Formula & Space group & Theory & Result \\
\hline
tetragonal ordered GaP0.8Sb0.2 & I-4m2 & SevenNet-0 (machine-learned potential) & cell volume (20 atoms) 444.2 Å³ \\
rhombohedral MgCdPd3Si & R3m & PBEsol & unit-cell volume (hexagonal axes) 285.9 Å³; number of formula units Z 3 \\
L10 VPt & - & BEEF-vdW & unit cell volume (Z = 1) 28.76 Å³ \\
cubic K2SnWO6 & Fm-3m & HSE06 & volume of the unit cell (40 atoms) 505.1 Å³ \\
monoclinic Sr2YAg5S6 & C2/m & r²SCAN & unit cell volume (28 atoms) 619.6 Å³ \\
Y4AlZn5 & Amm2 & r²SCAN & cell volume 431.4 Å³; number of atoms in the cell 20; volume per atom 21.57 Å³ \\
CaSnN2 & P63/mmc & r²SCAN & unit-cell volume 209.1 Å³; number of atoms in the cell 16 \\
orthorhombic Ba2LaCu3O7 & - & PBEsol & cell volume V 176.8 Å³; number of atoms in the cell 13 \\
tetragonal CsPbBr3 & I4/mcm & LDA & unit cell volume (20 atoms) 738.6 Å³ \\
hexagonal Na3P & P63/mmc & r²SCAN & conventional cell volume 185.3 Å³; number of formula units Z 2 \\
BaAu3Ni2 & P6/mmm & AM05 & conventional cell volume (Z = 1) 110.8 Å³ \\
cubic Sr2HfTiO6 & Fm-3m & PBEsol & unit-cell volume 514.3 Å³; number of formula units Z 4 \\